1. Li4PdH4 (space group I4/mmm): r²SCAN ρ(300 K) for 8 nm × 8 nm wire from r2SCAN 36.6 micro-ohm cm